DFT results

At the DFT-PBEsol level, Y3Au3Ag3Al2Ga (Imm2) shows a longest distance from Ag to its first shell of neighbours of 3.633 Å.